Computed values

formula & space group & case & functional & remark & result & expt. \\
\hline
Ga3In2As4Sb & R3m & - & DFT-PBEsol & - & min. optical phonon freq. at Γ (imag. as negative) 28.30 1/cm; mean phonon thermal conductivity κ$_{ph}$ at a temperature of 300 K 5.753 W/mK; κ$_L$ perpendicular to c at room temperature 6.950 W/mK; average lattice thermal conductivity of the isotopically pure crystal at room temperature 5.792 W/mK & - \\
Ca$_2$MgIr$_2$Sn$_3$ & Cm, No. 8 & - & DFT-r2SCAN & - & average net Bader charge per Ca atom 1.39 e; average net Bader charge per Mg atom 1.47 e; average net Bader charge per Ir atom -1.99 e; average net Bader charge per Sn atom -0.09 e & - \\
K2PbSnSb2 & P3m1 & - & DFT-HSE06 & - & calculated smallest direct gap 0.79 eV; calculated E$_g$ (with SOC) 0.00 eV & - \\
Sc4RuPd2Sn & R-3m & - & DFT-r2SCAN & - & enthalpy of formation -0.78 eV per atom & - \\
C12H22CaO14 & C2 & - & r²SCAN+rVV10 and r²SCAN & signs depend on the cell's orientation & piezoelectric coefficient e34 0.07 C/m²; piezoelectric coefficient e36 -0.05 C/m² & - \\
MnGeSb$_2$O$_8$ & Cmmm, No. 65 & - & DFT-HSE06 & not the ground state & enthalpy of formation -1.54 eV per atom & - \\
BaAg$_5$S$_4$ & P-1, No. 2 & - & r²SCAN+rVV10 & - & occupation n_4d per Ag atom 9.8; occupied Ag 4d band centre relative to E$_F$ -3.67 eV; occupation n_5p per Ba atom 6.0; occupied Ba 5p band centre relative to E$_F$ -12.39 eV; occupation n_3p per S atom 5.0; occupied S 3p band centre relative to E$_F$ -2.62 eV & - \\
NaCaVO$_4$ & Cmcm, No. 63 & - & DFT-r2SCAN & - & B$_0$ 80 GPa & - \\
Sc$_6$SnGe$_2$Te$_3$ & C2/m, No. 12 & - & DFT-r2SCAN & - & PDOS(E$_F$) of tellurium 5p orbitals per eV per atom of Te 0.060 & - \\
ThAsS(101) surface & P4/nmm, No. 129 & 14.3 Å thick & r²SCAN+D4 & - & γ$_{surf}$ 1.06 J/m² & - \\
NiMnP2O7 & C2 & - & r²SCAN+U & - & Δa/a (%) per 1% ΔV/V 0.34; Δb/b (%) per 1% ΔV/V 0.39; Δc/c$_0$ in percent at a ΔV/V$_0$ of 1% 0.32 & - \\
V$_7$Ru & I4/mmm, No. 139 & - & DFT-r2SCAN & - & D(E) averaged from about 0.2 eV below to about 0.2 eV above E$_F$ 1.088 states/eV per atom & - \\
NiMn2N2 & I4/mmm & - & DFT-r2SCAN & - & Ni magnetic moment 0.13 μ_B & - \\
ScMo$_3$ & Fm-3m, No. 225 & - & DFT-r2SCAN & - & enthalpy of formation 0.16 eV per atom & - \\
NaTiP2O7 & P21/c & - & r²SCAN+U & - & mean Na Bader volume 9.2 Å^3; mean Ti Bader volume 8.1 Å^3; mean P Bader volume 2.8 Å^3; mean O Bader volume 15.8 Å^3 & - \\
NaNO & P2$_1$/c, No. 14 & - & r²SCAN+rVV10 & - & enthalpy of formation -0.87 eV per atom & - \\
Hf$_3$In & Pm-3m, No. 221 & - & DFT-r2SCAN & - & G 67.1 GPa; Young's modulus (Y) 167 GPa; Poisson's ratio 0.25; density 12.6 g/cm³; bulk modulus under hydrostatic loading 110 GPa; universal anisotropy 0.55 & - \\
D03-ordered Fe$_3$Al & - & (111)-plane biaxial strain: +1% & WC & - & magnetization M 1.50 Bohr magnetons per atom & unstrained Fe3Al (Fm-3m): saturation moment per atom 1.3 μB \\
NaAg2PtCl8 & P2/m & - & r²SCAN+rVV10 & - & occupation n_4d per Ag atom 9.7; occupied Ag 4d band centre relative to E$_F$ -2.69 eV; occupation n_5d per Pt atom 8.0; occupied Pt 5d band centre relative to E$_F$ -4.41 eV; occupation n_3p per Cl atom 5.4; occupied Cl 3p band centre relative to E$_F$ -2.87 eV & - \\
BaPdSi & P213 & - & DFT-r2SCAN & - & highest lattice vibrational frequency 321 1/cm; average phonon frequency ⟨ω⟩ 156 1/cm; Debye temperature θ$_D$ from the average phonon frequency 299 K; widest gap in the phonon density of states 83 1/cm; ZPE 29.0 meV per atom; specific heat capacity at constant volume c$_V$ (T = 298 K) 0.259 kJ/(kg K) & - \\
Nb$_4$ZnC$_2$S & P-6m2, No. 187 & - & DFT-r2SCAN & - & density 7.242 g/cm³; average nearest-neighbor distance ⟨d$_{NN}$⟩ 2.318 angstrom; cell length a 3.232 angstrom; unit-cell parameter c 12.50 angstrom; ⟨d$_{NN}$⟩ (Nb site, 3-fold coordination) 2.195 angstrom & - \\
CuGaSeS & I2$_1$2$_1$2$_1$, No. 24 & - & DFT-r2SCAN & - & highest lattice vibrational frequency 354 1/cm; zone-center wavenumber ν$_{LO}$ of the highest longitudinal mode 354 1/cm; average phonon frequency ⟨ω⟩ 185 1/cm; Debye temperature θ$_D$ from the average phonon frequency 355 K; widest gap in the phonon density of states 19 1/cm; ZPE 34.4 meV per atom & - \\
Zn$_3$Ga$_2$Al$_2$ & P-1, No. 2 & - & DFT-r2SCAN & - & 450 nm reflectance 80 %; 550 nm reflectance 77 %; 633 nm reflectance 78 %; 650 nm reflectance 79 % & - \\
Ca$_2$MgCu$_3$ & R-3m, No. 166 & - & DFT-r2SCAN & - & ε′(633 nm) -13; imaginary part of the dielectric function at 633 nm 5.4 & - \\
BaHfN$_2$ & P4/nmm, No. 129 & Al incorporated on the Hf sublattice (Al$_{\mathrm{Hf}}$) & DFT-HSE06 & - & acceptor ionization energy (0/-1) 0.66 eV; acceptor level (0/-1) below E$_c$ 1.63 eV & - \\
amorphous B61H23N16 at 2.078 g/cm³ & - & - & r²SCAN+rVV10 & a learned potential made the glass; this method failed its lab check; its conductivities tend to be low & κ$_{AF}$(600 K) 1.65 W/mK & - \\
Pd$_2$AuGa & I4/mmm, No. 139 & - & r²SCAN+rVV10 & - & enthalpy of formation -0.42 eV per atom & - \\
Cu$_2$ZnTiSe$_4$ & I-42m, No. 121 & - & SevenNet-0 (machine-learned potential) & - & min. optical phonon freq. at Γ (imag. as negative) 35.31 1/cm & - \\
TaNi6Ge & P4/mmm & - & DFT-r2SCAN & - & D(E) averaged from about 0.2 eV below to about 0.2 eV above E$_F$ 0.512 states/eV per atom & - \\
Sr$_2$BiNiO$_6$ & I4/m, No. 87 & - & r²SCAN+U & - & occupation n_6s per Bi atom 1.0; centroid of the occupied Bi 6s PDOS (E$_{VBM}$ = 0) -9.40 eV; occupation n_6p per Bi atom 1.1; centroid of the occupied Bi 6p PDOS (E$_{VBM}$ = 0) -4.57 eV; occupation n_3d per Ni atom 8.0; centroid of the occupied Ni 3d PDOS (E$_{VBM}$ = 0) -3.65 eV & - \\
CaNi$_4$B$_4$ & P4$_2$/n, No. 86 & - & DFT-r2SCAN & - & unscreened free-electron (Drude) plasma energy 3.82 eV; minimum unscreened plasma energy over polarizations 3.56 eV; lowest plasmon energy ħω_pl 18.08 eV; quasi-static Q$_{LSPR}$ (−ε$_1$/ε$_2$) at 633 nm 0.06; solar absorptance at zero transmittance 43 %; visible transmittance T$_{vis}$ at a film thickness of 10 nm 32 % & - \\
c-In$_2$O$_3$ & - & K incorporated on the In sublattice (K$_{\mathrm{In}}$), 8a site at (0, 0, 0) & r²SCAN with HSE06 band edges & - & number of unpaired spins in charge state 0 2; number of unpaired spins in charge state -1 1; number of unpaired spins in charge state -2 0.00 & - \\